- Ga$_{5}$P$_{3}$Se$_{3}$ (Pmm2, orthorhombic), conduction-band electrons: r2SCAN + spin-orbit coupling maximum PF/τ at 300 K 13 ×10¹⁰ W/(m K² s), maximum PF/τ at 600 K 42 ×10¹⁰ W/(m K² s), maximum PF/τ at 900 K 77 ×10¹⁰ W/(m K² s)
- CdIn2SiAs4 (I-42m), electrons: HSE06 + spin-orbit coupling maximum PF/τ at 300 K 0.96 ×10¹⁰ W/(m K² s), maximum PF/τ at 600 K 2.6 ×10¹⁰ W/(m K² s), maximum PF/τ at 900 K 5.0 ×10¹⁰ W/(m K² s)
- CaSn5Se6 (C2/m), holes: HSE06 + spin-orbit coupling maximum PF/τ at 300 K 9.7 ×10¹⁰ W/(m K² s), maximum PF/τ at 600 K 31 ×10¹⁰ W/(m K² s), maximum PF/τ at 900 K 55 ×10¹⁰ W/(m K² s)
- CsNaO$_{3}$Ti (Cmcm, orthorhombic), conduction-band electrons: r2SCAN + spin-orbit coupling maximum PF/τ at 300 K 7.2 ×10¹⁰ W/(m K² s), maximum PF/τ at 600 K 15 ×10¹⁰ W/(m K² s), maximum PF/τ at 900 K 18 ×10¹⁰ W/(m K² s)
- AsSbTe$_{3}$ (C2/m, monoclinic), hole transport: r2SCAN + spin-orbit coupling (remark: The undoped crystal's own electrons and holes change the coefficient by 10 μV/K or more up to 10¹⁸ per cm³ at 300 K, up to 10¹⁹ at 600 K and up to 10²⁰ at 900 K, and the second set's often at heavier doping and lower temperature too. Those values, of which some even have their sign reversed, hang on the gap, and on giving electrons and holes the same relaxation time. r2SCAN usually makes a gap too narrow. HSE06 gives these bands a gap of 0.35 eV) maximum power factor per unit relaxation time (PF/τ) for Seebeck magnitudes ≥ 100 μV/K at 300 K 7.7 ×10¹⁰ W/(m K² s)
- MgO$_{9}$Zr$_{4}$ (C2/m, monoclinic), hole transport: r2SCAN + spin-orbit coupling (remark: The holes are so heavy that they may hop rather than move in bands, which the calculation assumes) maximum PF/τ at 300 K 1.4 ×10¹⁰ W/(m K² s), maximum PF/τ at 600 K 1.6 ×10¹⁰ W/(m K² s), maximum PF/τ at 900 K 3.8 ×10¹⁰ W/(m K² s)
- O$_{9}$ScV$_{3}$ (C2/c, monoclinic), hole transport: r2SCAN + spin-orbit coupling (remark: The holes are so heavy that they may hop rather than move in bands, which the calculation assumes) maximum PF/τ at 300 K 7.5 ×10¹⁰ W/(m K² s), maximum PF/τ at 600 K 9.3 ×10¹⁰ W/(m K² s), maximum PF/τ at 900 K 9.9 ×10¹⁰ W/(m K² s)
- C$_{4}$Na$_{2}$O$_{8}$Sn (C2/c, monoclinic), conduction-band electrons: r2SCAN + spin-orbit coupling maximum PF/τ at 300 K 7.1 ×10¹⁰ W/(m K² s), maximum PF/τ at 600 K 9.1 ×10¹⁰ W/(m K² s), maximum PF/τ at 900 K 9.1 ×10¹⁰ W/(m K² s)